r2SCAN+rVV10 gives orthorhombic Ag2SiTe2Se (space group Cmc2_1) a Pugh ratio (K/G) of 3.71, a longitudinal wave velocity of 3.40 km s⁻¹, a transverse speed of sound of 1.52 km s⁻¹, an average sound velocity of 1.71 km s⁻¹, a Debye temperature of 168 K and a minimum lattice thermal conductivity of 0.39 W m-1 K-1. r2SCAN+U predicts that YIG (YIG) has a hydrostatic pressure coefficient of the energy gap of -7.0 meV/GPa, a calculated volume deformation potential of the band gap aV of 1.15 eV, a calculated volume deformation potential of the minimum direct band gap of 1.88 eV, a d ln M/d ln V of 0.10 and a modulus of hydrostatic compression of 165 GPa. As measured, it has a bulk modulus of 161.5 GPa (garnet, single crystal, 296 K, from single-crystal stiffnesses). r²SCAN predicts that orthorhombic silver tetrafluoroborate (AgBF4) (space group Cmcm) has an energy above hull (E_hull) of 12 meV per atom, a cohesion energy of 4.60 eV atom⁻¹ and a density of 4.04 g/cm³. HSE06+D3(BJ) predicts that orthorhombic ReVMo2S8 (space group Imm2) has a calculated VBM–CBM gap of 1.09 eV. HSE predicts that substitutional Zn on the Ga site in non-crystalline Ga0.4O0.6 (remark: this method missed its lab check; a learned potential made the glass; only 3 of 6 sites gave a value) has a standard deviation of the site distribution of vertical levels for the -1 to 0 transition, referenced to the valence band top of 0.17 eV. r²SCAN predicts that Pd4Au5Ga (space group C2/m) has a ρ × λ (worst axis) of 16.4 ×10⁻¹⁶ Ω m². r²SCAN predicts that rhombohedral IrRbSe2 (space group R3m) has a mean atomic volume of 24.3 Å^3/atom. r²SCAN gives orthorhombic Bi2Sr2S7 (space group Imma) (at 2 gigapascals) (remark: doubtful: the cell's symmetry or starting geometry may have kept it from a lower structure) an average DOS within approximately ±0.4 eV of the Fermi level of 0.239 states/eV per atom. r²SCAN gives tetragonal ZnCo2CrN (space group P4/mmm) a ratio of absorption cross-section to particle volume for a small sphere suspended in water at wavelengths of 400 to 700 nm of 16 μm²/μm³ and a ratio of absorption cross-section to particle volume for a small sphere suspended in water at wavelengths of 700 to 1350 nm of 4.5 μm²/μm³. HSE06+SOC gives mobile electrons in orthorhombic In4RhCa (space group Pmma) a thermoelectric power at 900 K and a carrier density of 1e+18 cm⁻³ of 2 μV/K, a thermoelectric power at 900 K and a carrier density of 1e+19 cm⁻³ of 2 μV/K, a thermoelectric power at 900 K and a carrier density of 1e+20 cm⁻³ of 2 μV/K and a thermoelectric power at 900 K and a carrier density of 1e+21 cm⁻³ of 3 μV/K. PET-OMAD-S (machine-learned potential) gives tetragonal In2SbTe (space group P4/mmm) a softest optical mode frequency at q = 0 (negative if unstable) of 15.38 cm-1. PET-OMat-S (machine-learned potential) gives tetragonal W3Si4 (space group I4/mmm) (sheared by +2.25% between the [110] and [001] axes) an E_strain of 4.118 meV per atom and a shear stress of 4.229 GPa. r²SCAN gives orthorhombic Nb3Ti3Si2 (space group Pmm2) (superlattice with 1/1 periodicity) a mean atomic volume of 16.1 Å^3/atom. r2SCAN+U predicts that tetragonal VTaO5 (space group P4/n) has a heat of formation of -2.77 eV atom⁻¹. r²SCAN gives rhombohedral ordered Ba0.25Ca0.75Ge2 (space group R32) (under uniaxial strain of -4.5% in the [0001] direction) an average strain perpendicular to the loading direction of 1.090 %. GGA-PBEsol predicts that tetragonal Ga8CoTb2 (space group P4/mmm) has a heat of formation of -0.54 eV atom⁻¹. HSE12s gives tetragonal AgCuTi (space group I4mm) an elastic stiffness c13 of 82.43 GPa, an elastic stiffness c33 of 160.1 GPa, an elastic stiffness c44 of 59.21 GPa, a maximum atom-resolved spin moment of 0.878 μB and a Hill-averaged Poisson ratio of 0.338. r2SCAN+rVV10 predicts that the neutral Te vacancy in orthorhombic Sn3PbTe4 (space group Cmmm) (under Te-rich conditions, 4i site with fractional coordinates 0, 0.25, 0) has a Δμ_tot of 0.0 μB. r²SCAN predicts that monoclinic HfCu2S3 (space group P2_1/m) has a stiffness coefficient c46 of 2.4 GPa. r²SCAN gives tetragonal Bi2ZnPt7P2 (space group I4/mmm) a D(EF) of 0.50 per eV per atom. MACE-MPA-0 (machine-learned potential) gives tetragonal Mn2SrC2 (space group I4/mmm) an elastic stiffness c44 of 23.87 GPa, a Hill-averaged Poisson ratio of 0.323, a longitudinal acoustic velocity (polycrystalline average) of 5.726 km s⁻¹, a polycrystalline shear wave velocity of 2.925 km s⁻¹ and a Debye characteristic temperature from elastic data of 409.8 K. r²SCAN predicts that cubic RuMgEuH6 (space group F-43m) has a dNN(Ru–H) of 1.70 Å, a dNN(Eu–H) of 2.50 Å and a dNN(Mg–H) of 2.50 Å. r²SCAN predicts that a neutral Ni-on-B antisite in LaNi3GaB (space group P-31m) (36-atom cell) has an average displacement of first-nearest-neighbor atoms away from the defect site of 0.240 Å and a largest displacement of a host atom of 0.248 Å. r2SCAN+rVV10 shifted to the HSE06 gap predicts that triclinic ZnBi2F12 (space group P-1) has a static refractive index n(0) of 1.64, a high-frequency dielectric constant ε∞ of 2.69, a refractive index at 589 nm of 1.67, an optical birefringence (λ → ∞) of 0.014, a birefringence Δn at 589 nm of 0.014 and a Vd of 29.